First-principles data

Task: estimate the LDA (VWN) result for antifluorite lithium telluride (uniaxial strain ε = +2.4% along [111]).
Answer: electron effective mass 0.35 mₑ

Q: What does r2SCAN give for YScNb2O8 (space group P2) (remark: doubtful)?
A: The electron effective mass is 2.26 mₑ.

Q: What does PBEsol give for cubic yttrium trifluoride (space group Pm-3m)?
A: The electron effective mass is 0.65 mₑ.

Q: What does PBEsol give for antifluorite sodium selenide?
A: The electron effective mass is 0.23 mₑ.

Q: What does PBEsol give for tetragonal LaYScAlO₆ (space group I-4)?
A: The electron effective mass is 0.79 mₑ.

Q: What does GLLB-SC give for cubic cadmium(II) fluoride (same cell size and shape as CaF₂)?
A: The electron effective mass is 0.48 mₑ.
In the lab, unstrained CdF2 (Fm-3m) shows an electron mass of 0.4 m_e.

Task: estimate the PBE result for antifluorite lithium sulphide (space group Fm-3m) (-1.2% isotropic strain within the (111) plane).
Answer: electron effective mass 0.40 mₑ

Task: estimate the GLLB-SC result for quicklime (uniaxial strain ε = +0.8% along [111]).
Answer: electron effective mass 0.63 mₑ
When unstrained CaO (phase not stated) is measured, the electron mass is 0.5 m_e (700 K, Hall mobility).

Q: What does PBE give for 6H-silicon carbide (uniaxial strain ε = +3% along [0001])?
A: The electron effective mass is 0.67 mₑ.
In experiments on unstrained SiC (6H, P63mc), the electron mass is 0.61 m_e.

Q: What does LDA (VWN) give for rutile stannic oxide?
A: The electron effective mass is 0.18 mₑ.
Experimentally, it has an electron mass of 0.3 m_e (density-of-states).

Task: estimate the GLLB-SC result for rhombohedral HfSiC₂ (space group R3m) (same cell size and shape as TiSiC₂) (remark: doubtful).
Answer: electron effective mass 0.50 mₑ

Task: estimate the r2SCAN+rVV10 result for rhombohedral MoTeSe (space group R3m).
Answer: electron effective mass 0.53 mₑ